{"compound": "ZrSn₃O₈", "space_group": "#8", "method": "PET-OMat-S+D3(BJ) (machine-learned potential)", "volume [Å3/atom]": 14.5}
{"compound": "Ba₂Ag₂SeTeF₂", "space_group": "#99", "system": "Bi replacing Se, 1 in 4", "method": "DFT-LDA", "remark": "doubtful", "M_tot per cell [Bohr magnetons]": 0.001, "largest local spin magnetic moment μ_spin [Bohr magnetons]": 0.000}
{"compound": "L10 NiFe", "space_group": "P4/mmm", "system": "+0.75% uniaxial strain along [110]", "method": "LDA (VWN)", "magnetic moment [μB per atom]": 1.55, "expt.": "unstrained Fe0.5Ni0.5 (alloy, Fm-3m): saturation moment per atom 1.56 μB (single crystal, 300 K, disordered, volume magnetization)"}
{"compound": "ordered Ga₀.₈₇₅Al₀.₁₂₅P", "space_group": "#216", "system": "Ga self-interstitial, in the growth that favours it most", "method": "r2SCAN with HSE06 band edges", "remark": "further charges may be stable", "E_form (EF at midgap) [eV]": 3.42}
{"compound": "tetragonal SrCrO₃", "method": "r2SCAN+U", "volume [Å3/atom]": 11.1}
{"compound": "HBO2", "space_group": "P21/c", "system": "holes", "method": "HSE06 + spin-orbit coupling", "remark": "The holes are so heavy that they may hop rather than move in bands, which the calculation assumes", "Seebeck coefficient at 900 K and a carrier concentration of 1e+18 cm⁻³ [μV K⁻¹]": 889, "Seebeck coefficient at 900 K and a carrier concentration of 1e+19 cm⁻³ [μV K⁻¹]": 691, "Seebeck coefficient at 900 K and a carrier concentration of 1e+20 cm⁻³ [μV K⁻¹]": 492, "Seebeck coefficient at 900 K and a carrier concentration of 1e+21 cm⁻³ [μV K⁻¹]": 295}
{"compound": "Ca₂Pd₃Au₄", "space_group": "#69", "method": "r2SCAN meta-GGA", "450 nm reflectance [%]": 55, "550 nm reflectance [%]": 61, "633 nm reflectance [%]": 62, "650 nm reflectance [%]": 63}
{"compound": "AsS5F", "space_group": "P1", "method": "r2SCAN+rVV10", "single-crystal elastic constant C44 [GPa]": 8.8, "single-crystal elastic constant C55 [GPa]": 3.3, "single-crystal elastic constant C66 [GPa]": 10.3, "single-crystal elastic constant C14 [GPa]": 2.7, "single-crystal elastic constant C15 [GPa]": -0.2, "single-crystal elastic constant C16 [GPa]": -3.3}
{"compound": "K₂Pu₃O₈(TeO₃)₂", "space_group": "#2", "method": "r2SCAN meta-GGA", "effective density of states for holes at T = 300 K [cm⁻³]": 3.8e+20, "energy offset ΔE to the next same-spin valence band [eV]": 0.18, "energy separation between the spin-up and spin-down valence-band maxima [eV]": 0.56}
{"compound": "PtS2 on WTe2", "method": "r2SCAN+rVV10 with HSE06 band edges", "ΔEc (PtS₂ relative to WTe₂) [eV]": -0.536}
{"compound": "SrSn(PO₄)₂", "space_group": "#15", "system": "H interstitial, in the growth that favours it most", "method": "r2SCAN with HSE06 band edges", "E_f(q = +1, EF = E_VBM) [eV]": -2.04, "E_f(q = 0, EF = E_VBM) [eV]": 2.67, "E_f(q = -1, EF = E_VBM) [eV]": 6.37}
{"compound": "BaF₂(110) [Fm3̄m]/Y₃Al₅O₁₂(110) [Ia3̄d]", "method": "r2SCAN+rVV10", "shortest nearest-neighbor distance across the interface [Å]": 1.78}
{"compound": "In₅N₄P", "space_group": "#160", "system": "-2.25% uniaxial strain along [0001], other dimensions held", "method": "r2SCAN meta-GGA", "frequency of the lowest Γ-point optical mode (negative values denote imaginary frequencies) [cm-1]": 36.48}
{"compound": "ZnAl2O4 spinel", "space_group": "Fd-3m", "system": "Li on Zn's site", "method": "r2SCAN with HSE06 band edges", "remark": "further charges may be stable", "number of singly occupied orbitals in the 0 charge state": 1, "number of singly occupied orbitals in the -1 charge state": 0.00}
{"compound": "Cd2BeO3", "space_group": "Cmc21", "system": "at 600 K", "method": "r2SCAN meta-GGA", "50% thermal conductivity accumulation frequency [cm-1]": 48, "90% thermal conductivity accumulation frequency [cm-1]": 284}
{"compound": "perovskite InCrO₃", "system": "at 600 K", "method": "r2SCAN+U", "phonon thermal conductivity [W/m·K]": 2.2, "isotopically pure lattice thermal conductivity [W/m·K]": 2.2, "κph with boundary scattering for 100 nm grains [W/m·K]": 1.9, "lattice thermal diffusivity (D_lat) [mm²/s]": 0.61, "volumetric heat capacity at constant volume [MJ/(m³ K)]": 3.65, "mode-heat-capacity-weighted average anharmonic linewidth as a percentage of frequency": 7.2}
{"compound": "NbS₃-I", "system": "at 300 K", "method": "r2SCAN+rVV10", "median heat-carrier speed in the most thermally conductive direction [km/s]": 2.8, "median τ of heat-carrying phonons along the κ_max direction [ps]": 17}
{"compound": "FrSc5Se8", "space_group": "C2/m", "method": "r2SCAN+rVV10", "energy above hull (E_hull) [meV/atom]": 0.0, "ρ [g/cm^3]": 4.95, "SOC-corrected formation energy [eV per atom]": -1.971}
{"compound": "C₁₂H₁₃CdNO₆S₂", "space_group": "#4", "method": "r2SCAN+rVV10", "in-plane electron mass [mₑ]": 4.7, "electron effective mass mn* (density of states) [mₑ]": 5.0, "electron effective density of states (Nc) at 300 K [cm⁻³]": 2.8e+20, "ΔE to next CB [eV]": 0.14, "hole effective mass mp* [mₑ]": 3.1, "mh* (∥ layers) [mₑ]": 2.8}
{"compound": "CaYAuSn", "space_group": "#216", "system": "119Sn Mössbauer spectrum", "method": "r2SCAN meta-GGA", "isomer shift (IS) at the Sn site relative to CaSnO₃ or SnO₂ [mm/s]": 1.99, "quadrupole splitting ΔEQ of Sn [mm/s]": 0.00}
{"compound": "ZnTiN₂", "space_group": "#122", "method": "DFT (PBEsol)", "formation energy per atom [eV per atom]": -0.96}
{"compound": "inverse spinel NiFe₂O₄", "space_group": "#74", "method": "r2SCAN+U", "n(Ni 3d) per atom summed over filled states": 8.2, "DOS-weighted average of E − E_VBM over occupied Ni 3d states [eV]": -2.71, "n(Fe 3d) per atom summed over filled states": 5.7, "DOS-weighted average of E − E_VBM over occupied Fe 3d states [eV]": -5.90, "n(O 2p) per atom summed over filled states": 5.2, "DOS-weighted average of E − E_VBM over occupied O 2p states [eV]": -3.47}
{"compound": "SnTaO₃", "space_group": "#5", "system": "H interstitial, in the growth that favours it most", "method": "r2SCAN with HSE06 band edges", "E_f(q = +1, EF = E_VBM) [eV]": -0.04, "E_f(q = 0, EF = E_VBM) [eV]": 0.02}
{"compound": "Li₄MgN₃H₃", "space_group": "#44", "method": "r2SCAN meta-GGA", "average net Bader charge per Li atom [e]": 0.87, "average net Bader charge per Mg atom [e]": 1.68, "average net Bader charge per N atom [e]": -1.96, "average net Bader charge per H atom [e]": 0.25}
{"compound": "La₂IrCu₃Ga₄", "space_group": "#115", "method": "r2SCAN meta-GGA", "450 nm reflectance [%]": 49, "550 nm reflectance [%]": 57, "633 nm reflectance [%]": 62, "650 nm reflectance [%]": 63}
{"compound": "Zr₂NbCu", "space_group": "#123", "method": "r2SCAN meta-GGA", "450 nm reflectance [%]": 53, "550 nm reflectance [%]": 55, "633 nm reflectance [%]": 60, "650 nm reflectance [%]": 61}
{"compound": "ThPd2Ge2", "space_group": "I4/mmm", "method": "r2SCAN meta-GGA", "Drude plasma frequency [eV]": 5.0, "⟨v_F²⟩^(1/2) [×10⁶ m/s]": 0.66, "density of states at the Fermi level for both spins [per eV per atom]": 0.42, "electron–phonon mass-enhancement parameter λ": 0.49, "λtr": 0.50, "phonon energy at 50% of the integrated transport EPC strength λtr [meV]": 8.9}
{"compound": "KGdMgTe₃", "space_group": "#63", "method": "r2SCAN+rVV10 shifted to the HSE06 gap", "zero-frequency electronic refractive index": 2.47, "ε∞": 6.10, "589 nm refractive index": 2.74, "birefringence in the long-wavelength limit": 0.132, "optical birefringence at 589 nm": 0.253, "E_onset (direct absorption, α = 1/μm) [eV]": 2.54}
{"compound": "Pd2InBi", "space_group": "P4/mmm", "method": "HSE06 hybrid DFT", "computed band gap [eV]": 0.00}
{"compound": "Mg₂Ir₅GaSi₂", "space_group": "#127", "method": "r2SCAN meta-GGA", "interband imaginary permittivity ε″ at 3 eV": 10, "interband imaginary permittivity ε″ at 5 eV": 7.2}
{"compound": "AgAlSnS4", "space_group": "Imma", "method": "GW (G0W0 from r2SCAN)", "computed direct gap Eg^dir [eV]": 1.54, "quasiparticle weight at the valence band maximum": 0.76, "spectral weight of the quasiparticle peak at the CBM": 0.79, "computed electronic band gap Eg with SOC included [eV]": 1.50, "computed spin-orbit-corrected direct band-gap energy [eV]": 1.53}
{"compound": "Sr₂Ca₃Bi₄", "space_group": "#14", "method": "r2SCAN+rVV10 shifted to the HSE06 gap", "zero-frequency electronic refractive index": 4.00, "ε∞": 16.0, "589 nm refractive index": 4.41, "birefringence in the long-wavelength limit": 0.353, "optical birefringence at 589 nm": 0.428, "E_onset (direct absorption, α = 1/μm) [eV]": 0.35}